Simulation summary

Crystal, Symmetry, Theory, Result
CaCuPdF6, P42nm, r2SCAN+U, calcium electric field gradient (V_zz) 2.48 ×10²¹ V/m²; Ca quadrupolar asymmetry parameter η_Q 0.78; Ca quadrupolar coupling constant C_Q (absolute value) 2.44 MHz; highest ν_NQR(Ca) 0.490 MHz; copper electric field gradient (V_zz) 29.5 ×10²¹ V/m²; Cu quadrupolar asymmetry parameter η_Q 0.24
SrNiIn5, P4/mmm, DFT-r2SCAN, strontium electric field gradient (V_zz) 1.51 ×10²¹ V/m²; Sr quadrupolar asymmetry parameter η_Q 0.00; Sr quadrupolar coupling constant C_Q (absolute value) 11.2 MHz; highest ν_NQR(Sr) 1.86 MHz; nickel electric field gradient (V_zz) -1.06 ×10²¹ V/m²; Ni quadrupolar asymmetry parameter η_Q 0.00
Ba2Cu3P4, Ibam, DFT-r2SCAN, barium electric field gradient (V_zz) -3.84 ×10²¹ V/m²; Ba quadrupolar asymmetry parameter η_Q 0.51; Ba quadrupolar coupling constant C_Q (absolute value) 21.9 MHz; highest ν_NQR(Ba) 11.4 MHz
PuVCl5, P21/m, r2SCAN+U+rVV10, vanadium electric field gradient (V_zz) 0.79 ×10²¹ V/m²; V quadrupolar asymmetry parameter η_Q 0.76; V quadrupolar coupling constant C_Q (absolute value) 0.993 MHz; highest ν_NQR(V) 0.200 MHz
LaFeZr2N4, Cmcm, DFT-r2SCAN, lanthanum electric field gradient (V_zz) -9.61 ×10²¹ V/m²; La quadrupolar asymmetry parameter η_Q 0.78; La quadrupolar coupling constant C_Q (absolute value) 47.9 MHz; highest ν_NQR(La) 9.59 MHz; iron electric field gradient (V_zz) 2.55 ×10²¹ V/m²; Fe quadrupolar asymmetry parameter η_Q 0.53
La8Co3Ru, Cm, DFT-r2SCAN, ruthenium electric field gradient (V_zz) -2.07 ×10²¹ V/m²; Ru quadrupolar asymmetry parameter η_Q 0.15; Ru quadrupolar coupling constant C_Q (absolute value) 23.0 MHz; highest ν_NQR(Ru) 6.87 MHz
La3IrGa3Ge2, P-62m, DFT-r2SCAN, lanthanum electric field gradient (V_zz) -4.61 ×10²¹ V/m²; La quadrupolar coupling constant C_Q (absolute value) 23.0 MHz; highest ν_NQR(La) 4.82 MHz; gallium electric field gradient (V_zz) -10.0 ×10²¹ V/m²; Ga quadrupolar asymmetry parameter η_Q 0.19
Ag2NiScF7, Imm2, r2SCAN+U, nickel electric field gradient (V_zz) -2.44 ×10²¹ V/m²; Ni quadrupolar asymmetry parameter η_Q 0.05; Ni quadrupolar coupling constant C_Q (absolute value) 9.55 MHz; highest ν_NQR(Ni) 4.77 MHz; scandium electric field gradient (V_zz) 2.17 ×10²¹ V/m²; Sc quadrupolar asymmetry parameter η_Q 0.47
VP2H8Br6, I4/m, r2SCAN+rVV10, vanadium electric field gradient (V_zz) 5.85 ×10²¹ V/m²; V quadrupolar asymmetry parameter η_Q 0.00; V quadrupolar coupling constant C_Q (absolute value) 7.36 MHz; highest ν_NQR(V) 1.58 MHz; phosphorus electric field gradient (V_zz) 0.078 ×10²¹ V/m²; P quadrupolar asymmetry parameter η_Q 0.00
ScMgRh4In2, P4/mmm, DFT-r2SCAN, scandium electric field gradient (V_zz) -0.14 ×10²¹ V/m²; Sc quadrupolar asymmetry parameter η_Q 0.00; Sc quadrupolar coupling constant C_Q (absolute value) 0.738 MHz; highest ν_NQR(Sc) 0.158 MHz; magnesium electric field gradient (V_zz) 0.02 ×10²¹ V/m²; rhodium electric field gradient (V_zz) -1.68 ×10²¹ V/m²
Sr3Ni2Zn2As4, P-3m1, DFT-r2SCAN, nickel electric field gradient (V_zz) 0.31 ×10²¹ V/m²; Ni quadrupolar asymmetry parameter η_Q 0.00; Ni quadrupolar coupling constant C_Q (absolute value) 1.22 MHz; highest ν_NQR(Ni) 0.611 MHz; zinc electric field gradient (V_zz) 1.79 ×10²¹ V/m²; Zn quadrupolar asymmetry parameter η_Q 0.00
ZrW2B4, Immm, DFT-r2SCAN, zirconium electric field gradient (V_zz) -1.44 ×10²¹ V/m²; Zr quadrupolar asymmetry parameter η_Q 0.95; Zr quadrupolar coupling constant C_Q (absolute value) 6.11 MHz; highest ν_NQR(Zr) 1.63 MHz; tungsten electric field gradient (V_zz) -12.2 ×10²¹ V/m²; W quadrupolar asymmetry parameter η_Q 0.75
Th6TcPb2, P-62m, DFT-r2SCAN, technetium electric field gradient (V_zz) 6.03 ×10²¹ V/m²; Tc quadrupolar asymmetry parameter η_Q 0.00; Tc quadrupolar coupling constant C_Q (absolute value) 18.8 MHz; highest ν_NQR(Tc) 3.14 MHz; lead electric field gradient (V_zz) 16.1 ×10²¹ V/m²; Pb quadrupolar asymmetry parameter η_Q 0.00
PdPtSn2, P21/m, DFT-r2SCAN, palladium electric field gradient (V_zz) 5.90 ×10²¹ V/m²; Pd quadrupolar asymmetry parameter η_Q 0.41; Pd quadrupolar coupling constant C_Q (absolute value) 94.2 MHz; highest ν_NQR(Pd) 27.4 MHz
FrKSnO3, C2/c, DFT-r2SCAN, tin electric field gradient (V_zz) 9.12 ×10²¹ V/m²; Sn quadrupolar asymmetry parameter η_Q 0.89
TiRh6Al5, Cmmm, DFT-r2SCAN, titanium electric field gradient (V_zz) 0.27 ×10²¹ V/m²; Ti quadrupolar asymmetry parameter η_Q 0.67; Ti quadrupolar coupling constant C_Q (absolute value) 1.64 MHz; highest ν_NQR(Ti) 0.334 MHz
Hf2ZrPd3, Cmmm, DFT-r2SCAN, hafnium electric field gradient (V_zz) 2.74 ×10²¹ V/m²; Hf quadrupolar asymmetry parameter η_Q 0.98; Hf quadrupolar coupling constant C_Q (absolute value) 223 MHz; highest ν_NQR(Hf) 42.9 MHz; zirconium electric field gradient (V_zz) -1.44 ×10²¹ V/m²; Zr quadrupolar asymmetry parameter η_Q 0.34
Hf2ZnAl, Amm2, DFT-r2SCAN, zinc electric field gradient (V_zz) 5.40 ×10²¹ V/m²; Zn quadrupolar asymmetry parameter η_Q 0.02; Zn quadrupolar coupling constant C_Q (absolute value) 15.9 MHz; highest ν_NQR(Zn) 4.77 MHz; aluminum electric field gradient (V_zz) 2.25 ×10²¹ V/m²; Al quadrupolar asymmetry parameter η_Q 0.04
Bi6GeTe10, R-3m, r2SCAN+rVV10, germanium electric field gradient (V_zz) 0.40 ×10²¹ V/m²; Ge quadrupolar asymmetry parameter η_Q 0.00; Ge quadrupolar coupling constant C_Q (absolute value) 1.91 MHz; highest ν_NQR(Ge) 0.318 MHz
NaLi2RhH6, P-3m1, DFT-r2SCAN, sodium electric field gradient (V_zz) -3.12 ×10²¹ V/m²; Na quadrupolar asymmetry parameter η_Q 0.00; Na quadrupolar coupling constant C_Q (absolute value) 7.84 MHz; highest ν_NQR(Na) 3.92 MHz; lithium electric field gradient (V_zz) 0.186 ×10²¹ V/m²; Li quadrupolar asymmetry parameter η_Q 0.00
KBi(CO3)2, C2/c, DFT-r2SCAN, potassium electric field gradient (V_zz) -1.07 ×10²¹ V/m²; K quadrupolar asymmetry parameter η_Q 0.10; K quadrupolar coupling constant C_Q (absolute value) 1.56 MHz; highest ν_NQR(K) 0.782 MHz; bismuth electric field gradient (V_zz) 18.3 ×10²¹ V/m²; Bi quadrupolar asymmetry parameter η_Q 0.68
Sr2InHfO6, P21/c, DFT-r2SCAN, strontium electric field gradient (V_zz) -4.16 ×10²¹ V/m²; Sr quadrupolar asymmetry parameter η_Q 0.48; Sr quadrupolar coupling constant C_Q (absolute value) 30.7 MHz; highest ν_NQR(Sr) 5.02 MHz; indium electric field gradient (V_zz) 1.22 ×10²¹ V/m²; In quadrupolar asymmetry parameter η_Q 0.60
MgBr2·H2O, Pnma, r2SCAN+rVV10, magnesium electric field gradient (V_zz) -1.35 ×10²¹ V/m²; Mg quadrupolar asymmetry parameter η_Q 0.17; Mg quadrupolar coupling constant C_Q (absolute value) 6.50 MHz; highest ν_NQR(Mg) 1.94 MHz; oxygen electric field gradient (V_zz) -15.9 ×10²¹ V/m²; O quadrupolar asymmetry parameter η_Q 0.65
Ir3Ge7-type Mo3Sb7, -, DFT-r2SCAN, molybdenum electric field gradient (V_zz) -6.73 ×10²¹ V/m²; Mo quadrupolar asymmetry parameter η_Q 0.00; Mo quadrupolar coupling constant C_Q (absolute value) 3.58 MHz; highest ν_NQR(Mo) 1.07 MHz